Computed values

Formula  Symmetry  Case  Functional  Remark  (+1/0) CTL above the VBM [eV]
alpha-quartz SiO2  No. 154  nitrogen at the oxygen position neighboring carbon at the silicon position  r2SCAN meta-GGA  the host may rearrange around C_Si–N_O(+1)  1.14